Calculated properties

rhombohedral Zr2V3Mn (R-3m)
functional: r2SCAN
magnetic moment: 0.3 Bohr magnetons per atom

triclinic AgAuBr2F3 (P-1)
functional: r2SCAN
electron occupation of the 2p subshell per fluorine atom: 5.6
occupied F 2p band centre relative to the VBM: -3.18 eV

fcc Rh(111) grown on tetragonal CuBSe2(103)
functional: r2SCAN+rVV10
remark: this method failed a lab check: work of separation
ideal work of separation (W_sep): 2.07 J/m2

Ba3BiO (Pm-3m)
functional: r2SCAN+rVV10
Raman scattering efficiency S of the strongest mode: 0 ×10⁻⁹ per cm per sr
total Raman scattering efficiency: 0 ×10⁻⁹ per cm per sr

HfCoAl2, (001) film, approximately 13 Å thick, indexed in the unit cell of the ordered structure
functional: r2SCAN
calculated bandgap: 0.0 eV

orthorhombic La2ZnSn (Pmm2)
functional: r2SCAN
remark: doubtful: two programs disagree under PBEsol
density of states within about 0.2 eV of the Fermi energy: 0.606 states/eV per atom

tetragonal Cs2RbHfOF5 (I4mm)
functional: r2SCAN shifted to the HSE06 gap
E_onset (direct absorption, α = 1/μm): 6.46 eV
calculated optical absorption onset relative to Eg: 0.35 eV
E_onset (direct absorption, α = 10/μm): 7.76 eV
linear absorption coefficient (direct transitions, 589 nm): 0.00 per μm
photovoltaic efficiency limit of a 0.5 μm film from direct optical transitions: 0.0 %

tetragonal CoRu2Al3 (P4/mmm)
functional: r2SCAN
incompressibility: 199 GPa